First-principles data

[PET-OMat-S (machine-learned potential)] RuNi3Cu2 in P3m1, no. 156: bulk modulus B0 = 191 GPa
[r²SCAN] Y5ScMg6 in Cmmm, no. 65: average atomic basin volume of yttrium from Bader analysis = 23.7 Å³, average atomic basin volume of scandium from Bader analysis = 19.8 Å³, average atomic basin volume of magnesium from Bader analysis = 31.0 Å³
[r2SCAN+U] LiPbCrO4 in Imma: atomic volume = 12.2 Å^3/atom
[r2SCAN+rVV10] Cs2MnVS4 in Fddd, no. 70: modulus of the manganese nuclear quadrupole coupling e²Qq/h = 32.3 MHz, Mn NQR frequency ν_NQR (highest line) = 9.68 MHz, V-site Vzz = -7.33 ×10²¹ V/m², asymmetry parameter η of the V EFG tensor = 0.07, modulus of the vanadium nuclear quadrupole coupling e²Qq/h = 9.21 MHz, V NQR frequency ν_NQR (highest line) = 1.97 MHz
[r2SCAN+U] Co3V(PO4)4 in Pm, no. 6: elastic constant C11 = 140 GPa, elastic constant C12 = 10.6 GPa, elastic constant C13 = 59.5 GPa, elastic constant C22 = 146 GPa, elastic constant C23 = 8.5 GPa, elastic constant C33 = 169 GPa
[r2SCAN+rVV10 with HSE06 band edges] HgZn3Se4 in Pmn2_1, no. 31, H_i defect, in the growth that favours it most: formation energy in the +1 charge state with the Fermi level at the valence band maximum = 0.72 eV, formation energy in the -1 charge state with the Fermi level at the valence band maximum = 3.63 eV
[r2SCAN+rVV10 with HSE06 band edges] Ba2OTe (001) with a Cs2TeBr6 (100) overlayer: valence band offset (Cs2TeBr6 relative to Ba2OTe) = -1.50 eV, conduction band offset (Cs2TeBr6 relative to Ba2OTe) = -1.48 eV
[r²SCAN] Sr2MnPt4Sb3 in P-4m2, no. 115: Mn-projected spin moment magnitude from a calculation with spin-orbit coupling = 4.14 μ_B